- Ag1 P1 S1 (Pnma): LDA volume 19.6 Å³/atom
- C$_9$H$_8$N$_2$S (P4$_3$): r2SCAN+rVV10 calculated least direct gap 2.85 eV
- Ag3 Li13 (Pm$\bar{3}$m), temperature: 300: self-consistent phonons (a learned potential corrected by r2SCAN, on DFT's structure as the potential relaxed it when warm) lowest static frequency in the superlattice at 300 K by SCPH in a potential corrected to r2SCAN 20 cm⁻¹, static frequency of the softest mode that doubles the cell at 300 K by SCPH in a potential corrected to r2SCAN 27 cm⁻¹, static frequency of the lowest optical mode at Γ at 300 K by SCPH in a potential corrected to r2SCAN 20 cm⁻¹, anharmonicity σ, with zero-point motion, at 300 K by SCPH in a potential corrected to r2SCAN 0.34, volume at 300 K by SCPH in a potential corrected to r2SCAN 18.24 Å³ per atom, vibrational free energy at 300 K by SCPH in a potential corrected to r2SCAN -7.4 meV per atom
- GdCuGa3 (I4mm): r2SCAN field gradient Vzz (Gd) 8.36 ×10²¹ V/m², field gradient's asymmetry (Gd) 0.00, quadrupole coupling size (Gd) 257 MHz, highest NQR line (Gd) 128 MHz, field gradient Vzz (Cu) -0.96 ×10²¹ V/m², field gradient's asymmetry (Cu) 0.00